compound	symmetry	theory	result
HgS2O7	P21/c	r²SCAN shifted to the HSE06 gap	refractive index at 589 nm (along b) 1.70; refractive index at 589 nm (at 43° from c) 1.70; refractive index at 589 nm (at 13° from a) 1.72
ZnGaAsS	R3m	r²SCAN shifted to the HSE06 gap	refractive index at 589 nm (across c) 3.08; refractive index at 589 nm (along c) 2.91
Rb4TeSe	P4/mmm	r²SCAN+rVV10 shifted to the HSE06 gap	refractive index at 589 nm (across c) 1.95; refractive index at 589 nm (along c) 1.96
Fe2InSnO6	P1	r²SCAN+U shifted to the HSE06 gap	refractive index at 589 nm (at 28° from c) 2.27; refractive index at 589 nm (at 20° from b) 2.32; refractive index at 589 nm (at 43° from a) 2.33
K4LaPu3O12	I4/mmm	r²SCAN shifted to the HSE06 gap	refractive index at 589 nm (across c) 2.28; refractive index at 589 nm (along c) 2.27
K2Ca3Si3O10	P-1	r²SCAN shifted to the HSE06 gap	refractive index at 589 nm (at 25° from b) 1.65; refractive index at 589 nm (at 26° from c) 1.65; refractive index at 589 nm (at 30° from a) 1.66
YAuSnS3	Pnma	r²SCAN shifted to the HSE06 gap	refractive index at 589 nm (along a) 4.22; refractive index at 589 nm (along b) 3.57; refractive index at 589 nm (along c) 3.55
BaZnVF7	P21/c	r²SCAN+U shifted to the HSE06 gap	refractive index at 589 nm (along b) 1.55; refractive index at 589 nm (at 21° from a) 1.56; refractive index at 589 nm (at 24° from c) 1.57
C10H7BrClNO	P-1	r²SCAN+rVV10 shifted to the HSE06 gap	refractive index at 589 nm (at 16° from b) 1.64; refractive index at 589 nm (at 24° from a) 1.95; refractive index at 589 nm (at 20° from c) 2.32
MnPd3O6	Cmmm	r²SCAN+U shifted to the HSE06 gap	refractive index at 589 nm (along a) 4.22; refractive index at 589 nm (along b) 3.79; refractive index at 589 nm (along c) 3.44
Hf2Ni2InBi	I-42d	r²SCAN shifted to the HSE06 gap	refractive index at 589 nm (across c) 4.54; refractive index at 589 nm (along c) 4.72
BaBiO2I	Cmcm	r²SCAN shifted to the HSE06 gap	refractive index at 589 nm (along a) 2.17; refractive index at 589 nm (along b) 2.10; refractive index at 589 nm (along c) 2.21